Computed values

According to HSE, Ba(ClO4)2·3H2O (#176) has a calculated E_g^dir of 7.76 eV and a calculated fundamental gap including spin–orbit effects of 7.71 eV.
According to r2SCAN + spin-orbit coupling, BiN3S4Cl4 (P-1) has a hole-band spin splitting of 0.00 meV, a spin-splitting parameter α of the valence band of 0.00 eV Å, a conduction band spin-splitting energy of 0.00 meV and a SOC-induced spin-splitting parameter α (conduction band) of 0.00 eV Å.
According to r²SCAN, a (1 0 -1) slab of W10O29 (#10) (terminated by O over O, O, O, WO, O, O, WO, O, W, O, WO, WO and O and, on the other side, terminated by O over O, O, WO, O, O, WO, O, W, O, WO, WO and 2 O) has an average surface energy of the two slab faces of 0.97 J m⁻² and an average tensile surface stress (τ_11 + τ_22)/2 of 2.9 N/m.
At the r²SCAN level, La2Cu4ZnGa3 (P-4m2) shows an ε′(633 nm) of -6.3 and an imaginary permittivity ε″ at 633 nm of 12.
According to PET-MAD-S 1.6 (machine-learned potential), KRb3H4Po4 (Imm2) has a formation energy per atom of -0.6 eV per atom.
According to MACE-MPA-0 (machine-learned potential), LaHfAs2 (#166) (remark: without LO-TO splitting) has a top zone-centre optical mode of 194 1/cm.
At the r²SCAN level, NbVFe (#123) (superlattice with a 1 + 1 repeat) (remark: doubtful) shows a net magnetic moment μ of 0.1 μB per atom.
At the r2SCAN+rVV10 level, RhMnNi2Se8 (C2/m) (at 2 GPa) (remark: not the ground state) shows a near-Fermi-level density of states (DOS, window half-width ≈ 0.4 eV) of 0.356 states/eV per atom, a spin polarisation of the electronic states near the Fermi level of 6.30 % and a largest local spin magnetic moment μ_spin of 3.273 μ_B.